compound, symmetry, method, remark, magnetic moment per formula unit [μB]
InAlF4, P4/mbm, r2SCAN+rVV10, -, 0.00
Ir2VO7, P21/c, r2SCAN+rVV10, the magnetic order is undecided, 0.00
InSbS3, R3m, r2SCAN+rVV10, -, 0.00
Y2CuO4, P2_1/c, HSE, -, 0.00
Ta2VSn, P42/mmc, r²SCAN, -, 0.00
ScCu4P2, P42/mnm, r²SCAN, -, 0.00
Ga2SiS5, Imm2, r²SCAN, -, 0.00
RbScO2, P-6m2, HSE, -, 0.00
MnCu5Ge2, Amm2, GGA-PBEsol, not the ground state, 3.20
Li24Zr6O19(O2)5, P1, r2SCAN+rVV10, -, 0.00
BaO, P4/nmm, r²SCAN, -, 0.00
Ca3SnO4, P2_1/m, r²SCAN, -, 0.00
CsRhPd2Sb2, P-3m1, GGA-PBEsol, -, 0.00
LaRu2Ga2C, P4/mmm, r²SCAN, -, 0.00
Dy3Li3Si2Ge, P-62m, HSE, another spin order may be lower, 15.03
GaOsO4, I4_1md, r²SCAN, -, 0.00
TmBO3, Ama2, r²SCAN, 4f moments left out, 0.00
NaBi2, C2/m, r2SCAN+rVV10, -, 0.00
CsIr(SO4)2, P-1, HSE, -, 0.00
LiCaPuF8, C2, r2SCAN+U, -, 3.00
FeGe(OH)6, P1, revPBE+D3, D3 may have made this false, 4.00
Cr2AlNbSe6, R3, revPBE, another spin order may be lower, 4.04
MnRhSb, F-43m, HSE, -, 3.99
MgLaMn2Al, F222, HSE, doubtful: this method may have relaxed the cell to another structure than the given one; another spin order may be lower, 8.85
Sm2MgRh2, Immm, r²SCAN, 4f moments left out, 0.00
NiPdGe, P4/nmm, r²SCAN, -, 0.00
BaAg2, Imma, LDA, -, 0.00
YIrZn, Pnma, r²SCAN, -, 0.00
PrBO3, Pnma, r2SCAN+rVV10, 4f moments left out, 0.00
SrY4Ge3, P-6c2, r²SCAN, -, 0.00
La3Ni2Ge2, Pbcm, GGA-PBEsol, -, 0.00
CaLuO(BO3), Pnma, r2SCAN+rVV10, -, 0.00